{"formula": "magnesium fluosilicate", "sg": "Fm-3m", "xc": "r²SCAN0", "volume of the conventional unit cell (32 atoms) [Å³]": 384.0}
{"formula": "wurtzite mercury(II) sulfide", "sg": "P6_3mc", "xc": "BLYP", "volume of the conventional unit cell [Å³]": 115.9, "number of formula units Z": 2, "volume per atom [Å³]": 28.96}
{"formula": "Al2InGaTe2Se2", "sg": "C2", "xc": "AM05", "volume of the conventional unit cell [Å³]": 429.5, "number of formula units Z": 2}
{"formula": "cesium gold iodide Cs3Au2I", "sg": "P4/mmm", "xc": "r2SCAN", "volume of the conventional unit cell (Z = 1) [Å³]": 255.0}
{"formula": "copper(I) perrhenate", "sg": "Pnma", "xc": "r²SCAN+U+rVV10", "volume of the conventional unit cell [Å³]": 327.8, "number of atoms in the cell": 24}
{"formula": "CaSc4Ir5", "sg": "P4/mmm", "xc": "r2SCAN", "volume of the conventional unit cell [Å³]": 171.3, "number of formula units Z": 1}
{"formula": "titanium digermanide", "sg": "P6_222", "xc": "PBEsol", "volume of the conventional unit cell [Å³]": 139.3, "number of formula units Z": 3, "volume per atom [Å³]": 15.47}
{"formula": "iron palladium", "sg": "Pm-3m", "xc": "EAM (force field)", "remark": "not the ground state", "volume of the conventional unit cell (Z = 1) [Å³]": 26.29}
{"formula": "ordered GeSe0.5S0.25Te0.25", "sg": "Cmmm", "xc": "SevenNet-l3i5 (machine-learned potential)", "volume of the conventional unit cell (16 atoms) [Å³]": 370.6}
{"formula": "zirconium iridium germanide ZrIrGe", "sg": "P-6m2", "xc": "HSE06", "volume of the conventional unit cell [Å³]": 49.61, "number of formula units Z": 1}
{"formula": "CrB-type tantalum monoboride", "xc": "TM", "volume of the conventional unit cell (Z = 4) [Å³]": 89.28, "volume per atom [Å³]": 11.16}
{"formula": "ordered Ga0.25Al0.75S", "sg": "I-42m", "xc": "r2SCAN", "volume of the conventional unit cell [Å³]": 339.4, "number of atoms in the cell": 16}
{"formula": "MoSn2 intermetallic", "sg": "P6_222", "xc": "PET-OMAD-S (machine-learned potential)", "volume of the conventional unit cell [Å³]": 171.7, "number of atoms in the cell": 9}
{"formula": "Li4Pa3PuSe8", "sg": "R-3m", "xc": "r2SCAN", "volume of the conventional unit cell (hexagonal axes, Z = 3) [Å³]": 1131, "volume per atom [Å³]": 23.56}
{"formula": "Ti3Ir2CoAl3 intermetallic", "sg": "P-62m", "xc": "TM", "volume of the conventional unit cell [Å³]": 130.2, "number of formula units Z": 1}
{"formula": "Y3CoPd intermetallic", "sg": "C2/m", "xc": "r2SCAN", "volume of the conventional unit cell [Å³]": 472.0, "number of formula units Z": 4, "volume per atom [Å³]": 23.60}
{"formula": "Ga4NPAs2", "sg": "I-42m", "xc": "PET-OMat-S (machine-learned potential)", "volume of the conventional unit cell [Å³]": 311.2, "number of atoms in the cell": 16}
{"formula": "TlGaSeTe", "sg": "P-6m2", "xc": "PBE+D3(BJ)", "volume of the conventional unit cell (8 atoms) [Å³]": 238.5, "volume per atom [Å³]": 29.81}
{"formula": "2H delafossite silver cobaltite", "xc": "r²SCAN+U", "volume of the conventional unit cell (8 atoms) [Å³]": 87.20}
{"formula": "BS", "sg": "Fmm2", "xc": "r²SCAN+D3(BJ)", "volume of the conventional unit cell (16 atoms) [Å³]": 220.5, "volume per atom [Å³]": 13.78}
{"formula": "TiTaNi2Si4", "sg": "P2/m", "xc": "PBE", "volume of the conventional unit cell (8 atoms) [Å³]": 110.0}
{"formula": "enargite-type copper(I) tetrathiophosphate", "xc": "r2SCAN", "volume of the conventional unit cell (Z = 2) [Å³]": 274.2}
{"formula": "gallium aluminum antimonide Ga3AlSb4", "sg": "P-43m", "xc": "PBEsol", "volume of the conventional unit cell [Å³]": 229.7, "number of formula units Z": 1}
{"formula": "Ba2Cu2NiO2Se2", "sg": "I4/mmm", "xc": "r2SCAN", "volume of the conventional unit cell (Z = 2) [Å³]": 330.8}
{"formula": "W", "sg": "Im-3m", "xc": "EAM (force field)", "volume of the conventional unit cell [Å³]": 30.96, "number of atoms in the cell": 2}
{"formula": "Cs3NaMgSe2I2", "sg": "I-4m2", "xc": "r²SCAN+rVV10", "volume of the conventional unit cell (Z = 2) [Å³]": 671.9, "volume per atom [Å³]": 37.33}
{"formula": "Mn3Sn intermetallic", "sg": "P6_3/mmc", "xc": "PBE", "volume of the conventional unit cell (8 atoms) [Å³]": 114.8}
{"formula": "Be(N3)Br", "sg": "P2/c", "xc": "r²SCAN+rVV10", "volume of the conventional unit cell (10 atoms) [Å³]": 162.9, "volume per atom [Å³]": 16.29}
{"formula": "hexagonal Li3P", "sg": "P63/mmc", "xc": "PET-OMat-S (machine-learned potential)", "volume of the conventional unit cell (Z = 2) [Å³]": 116.9}
{"formula": "PdPtAuIn", "sg": "Pmmm", "xc": "r2SCAN", "volume of the conventional unit cell (4 atoms) [Å³]": 66.72}
{"formula": "Ni5Pt6 intermetallic", "sg": "P1", "xc": "r2SCAN", "volume of the conventional unit cell [Å³]": 148.5, "number of formula units Z": 1}
{"formula": "BSi2Bi", "sg": "I-42d", "xc": "PBEsol", "volume of the conventional unit cell (Z = 4) [Å³]": 306.3, "volume per atom [Å³]": 19.14}